monoclinic RbPbVBr6 (C2) by r2SCAN+U+rVV10 => abs(m_spin) on V (SOC) 1.86 μB, net μ_spin (SOC) 2.00 μB per formula unit
rhombohedral Ni3VSb2(PO4)6 (R3) by r2SCAN+U => abs(m_spin) on Ni (SOC) 1.72 μB
monoclinic SrNiUS4 (P21/m) by r²SCAN => abs(m_spin) on Ni (SOC) 0.48 μB, abs(m_spin) on U (SOC) 1.66 μB, net μ_spin (SOC) 1.14 μB per formula unit
orthorhombic ordered Na0.5Li0.5PuS2 (Cmcm) by r²SCAN => abs(m_spin) on Pu (SOC) 4.53 μB
cubic Sr2FeAmO6 (Fm-3m) by r2SCAN+U => abs(m_spin) on Fe (SOC) 3.87 μB, abs(m_spin) on Am (SOC) 3.91 μB, net μ_spin (SOC) 8.84 μB per formula unit
rhombohedral Ag6HfF12 (R-3) by r²SCAN => abs(m_spin) on Ag (SOC) 0.21 μB, net μ_spin (SOC) 1.94 μB per formula unit
Na2CrPuSe4 (P2/m) by r²SCAN => abs(m_spin) on Cr (SOC) 3.20 μB, abs(m_spin) on Pu (SOC) 4.53 μB, net μ_spin (SOC) 7.85 μB per formula unit
tetragonal La2TiPt4Ge3 (P-4m2) by r²SCAN => abs(m_spin) on Ti (SOC) 0.32 μB
tetragonal Pa2N2Po (I4/mmm) by r²SCAN => abs(m_spin) on Pa (SOC) 0.54 μB, net μ_spin (SOC) 1.85 μB per formula unit
monoclinic LiReCl6 (C2/m) by r2SCAN+rVV10 => abs(m_spin) on Re (SOC) 1.15 μB
cubic Ca3Co4Sn4 (I-43m) by r²SCAN => abs(m_spin) on Co (SOC) 1.18 μB
monoclinic InUCl4 (C2/c) by r2SCAN+U => abs(m_spin) on U (SOC) 2.60 μB, net μ_spin (SOC) 2.90 μB per formula unit
orthorhombic FeCo3Pt4 (Pmma) by r²SCAN => abs(m_spin) on Fe (SOC) 3.34 μB, abs(m_spin) on Co (SOC) 2.18 μB, abs(m_spin) on Pt (SOC) 0.39 μB, net μ_spin (SOC) 10.88 μB per formula unit
Fe2IrAl3 (P4/mmm) by r²SCAN => abs(m_spin) on Fe (SOC) 2.25 μB
monoclinic CsNaNpBr5 (C2/c) by r2SCAN+U => abs(m_spin) on Np (SOC) 3.65 μB, net μ_spin (SOC) 3.88 μB per formula unit
Rb3Ce2AcTe6 (C2/m) by r2SCAN+rVV10 => abs(m_spin) on Ce (SOC) 1.04 μB